Task: estimate the r²SCAN+D4 result for monoclinic C4O2NCl3 (space group P21, monoclinic).
Answer: total magnetic moment 0.00 μB per formula unit

Q: What does r²SCAN give for tetragonal MgMnPd (space group P4/nmm, tetragonal)?
A: The net magnetic moment is 0.00 μB/formula unit.

Task: estimate the WC result for cubic MnPtNi6 (space group Fm-3m, cubic) (remark: another spin order may be lower).
Answer: total magnetic moment 7.42 μB/formula unit

Q: What does r²SCAN give for tetragonal Rb3Nb(O2)4 (rubidium tetraperoxoniobate) (space group I-42m, tetragonal)?
A: The total magnetic moment per formula unit is 0.00 μB.

Q: What does HSE give for orthorhombic HgTaO3 (space group Amm2, orthorhombic)?
A: The net magnetic moment is 0.46 μB per formula unit.

Task: estimate the r²SCAN+rVV10 result for monoclinic LiAgAs2Te4 (space group Cm, monoclinic).
Answer: net magnetic moment 0.00 μB per formula unit

Q: What does r²SCAN give for double perovskite Ba2NiMoO6?
A: The total spin moment per formula unit is 0.00 μB.

Task: estimate the r²SCAN+rVV10 result for rhombohedral RuNi4 (space group R-3m, rhombohedral) (remark: doubtful; another spin order may be lower).
Answer: total spin moment per formula unit 3.21 μB

Task: estimate the r²SCAN result for tetragonal CoAl5 (space group I4/mcm, tetragonal).
Answer: total spin moment 0.00 μB/formula unit

Task: estimate the r²SCAN result for cubic LiCd (space group Pm-3m, cubic).
Answer: total spin moment 0.00 μB/formula unit

Task: estimate the r²SCAN result for tetragonal Sc2Mn2Ge2C (space group I4/mmm, tetragonal).
Answer: net moment m per formula unit 0.00 Bohr magnetons

Task: estimate the r²SCAN result for monoclinic AlZr3Si2Se3 (space group P21/m, monoclinic).
Answer: net magnetic moment 0.00 μB per formula unit